Calculated properties

According to r2SCAN, SrAg2BSe4 in I222 has an unscreened intraband plasma energy of 2.23 eV, a lowest principal unscreened plasma frequency of 2.09 eV, an energy of the lowest plasmon mode of 15.65 eV, a solar-weighted absorptance of an optically thick sample of 74 %, a visible light transmittance of a 10 nm film of 85 % and a hyperbolic spectral bandwidth Δ(ħω) of 0.00 eV.